Calculated properties

At the r²SCAN+U level, CaYV2O6 in P21 shows a volume of the unit cell of 220.8 Å³, a number of formula units Z of 2 and a volume per atom of 11.04 Å³.
At the r²SCAN level, Fe2Co5Sn in Pbam shows a unit cell volume of 197.0 Å³, a number of formula units Z of 2 and a volume per atom of 12.31 Å³.
According to r²SCAN, NiPt in P63/mmc has a conventional cell volume of 53.08 Å³ and a number of formula units Z of 2.
According to PET-OMAD-S (machine-learned potential), Sr<sub>3</sub>P<sub>2</sub> in No. 164 has a unit cell volume of 148.0 Å³ and a number of formula units Z of 1.
At the PBE+D4 level, GaSb shows a conventional cell volume of 231.7 Å³, a number of atoms in the cell of 8 and a volume per atom of 28.96 Å³.
At the BLYP level, cubic V<sub>4</sub>GaSe<sub>8</sub> shows a cell volume (Z = 4) of 1156 Å³ and a volume per atom of 22.24 Å³.
At the r²SCAN level, Pb<sub>2</sub>Hg<sub>3</sub>Rb<sub>2</sub>S<sub>8</sub> in No. 2 shows a unit cell volume (15 atoms) of 446.6 Å³.
At the PET-OMat-S (machine-learned potential) level, Mn<sub>4</sub>HfCaSi<sub>4</sub> in No. 12 shows a unit-cell volume of 300.6 Å³, a number of formula units Z of 2 and a volume per atom of 15.03 Å³.
According to GGA-PBE, AlNbO4 in P-4m2 has a volume of the unit cell (6 atoms) of 60.44 Å³ and a volume per atom of 10.07 Å³.
According to SevenNet-l3i5 (machine-learned potential), Sr2TiSnO6 in P4/mmm has a unit-cell volume (10 atoms) of 130.7 Å³.
At the r²SCAN level, AlLiSiSe<sub>4</sub> in No. 82 shows a unit cell volume of 339.3 Å³ and a number of atoms in the cell of 14.
According to GGA-PBEsol, In<sub>4</sub>CuAg in No. 97 has a cell volume (Z = 2) of 245.3 Å³ and a volume per atom of 20.44 Å³.
According to r²SCAN+rVV10, Zn(C2H5N5)(CO3) in Pna21 has a cell volume of 802.4 Å³ and a number of atoms in the cell of 68.
At the r²SCAN level, Ru<sub>2</sub>CeSi<sub>2</sub> in No. 139 shows a cell volume V (10 atoms) of 169.3 Å³ and a volume per atom of 16.93 Å³.
At the DFT-LDA level, AgRb<sub>5</sub>Te<sub>3</sub> in No. 189 shows a conventional cell volume of 391.2 Å³ and a number of formula units Z of 1.
According to GFN1-xTB (tight binding), Al<sub>3</sub>GaP<sub>3</sub>Sb in No. 8 has a volume of the unit cell of 358.7 Å³ and a number of formula units Z of 2.
According to GGA-PBEsol, ScKTeS in No. 12 has a unit cell volume of 438.1 Å³ and a number of formula units Z of 4.
According to MACE-MPA-0 (machine-learned potential), CdCa<sub>4</sub>Ba in No. 123 has a unit cell volume of 244.6 Å³, a number of formula units Z of 1 and a volume per atom of 40.77 Å³.
According to PET-MAD-S 1.6 (machine-learned potential), CuZrSe2 in P-3m1 has a volume of the conventional unit cell (Z = 1) of 76.69 Å³.
At the r²SCAN+rVV10 level, Mo<sub>23</sub>WIn<sub>6</sub>Rb<sub>2</sub>Se<sub>10</sub>S<sub>14</sub> in No. 6 shows a unit cell volume (56 atoms) of 1196 Å³ and a volume per atom of 21.36 Å³.
According to r²SCAN, Zr3PO in R-3 has a unit cell volume (hexagonal axes) of 521.9 Å³ and a number of atoms in the cell of 30.
At the r²SCAN+D3(BJ) level, NbO<sub>2</sub>F in No. 9 shows a cell volume of 225.5 Å³, a number of atoms in the cell of 16 and a volume per atom of 14.09 Å³.
According to GGA-PBE, Co4GeAs in P-6m2 has a volume of the unit cell (6 atoms) of 69.67 Å³.
At the r²SCAN+rVV10 level, Rh<sub>2</sub>KP<sub>2</sub> in No. 139 shows a volume of the conventional unit cell (Z = 2) of 195.7 Å³.
At the optPBE-vdW level, GaGeS in R-3m shows a unit-cell volume (hexagonal axes) of 422.8 Å³, a number of atoms in the cell of 18 and a volume per atom of 23.49 Å³.
According to r²SCAN+rVV10, Hg<sub>2</sub>BiCsS<sub>4</sub> in No. 23 has a volume of the unit cell of 496.6 Å³ and a number of formula units Z of 2.
At the GGA-PBEsol level, Ge<sub>4</sub>SSe<sub>3</sub> in No. 123 shows a unit cell volume of 166.8 Å³ and a number of formula units Z of 1.
At the r²SCAN level, Ni3Zn in I4/mmm shows a volume of the unit cell of 88.24 Å³ and a number of formula units Z of 2.
According to r²SCAN, CuRuYGe<sub>2</sub> in No. 119 has a unit cell volume of 171.2 Å³ and a number of formula units Z of 2.
According to MS0, Ca6Te2Se3 in C2/m has a unit-cell volume (22 atoms) of 681.7 Å³.
According to GFN1-xTB (tight binding), hcp Ir has a cell volume V of 30.82 Å³ and a number of atoms in the cell of 2.
According to GGA-PBE, Al<sub>2</sub>RuBiO<sub>6</sub> in No. 146 has a unit-cell volume (hexagonal axes) of 324.2 Å³ and a number of atoms in the cell of 30.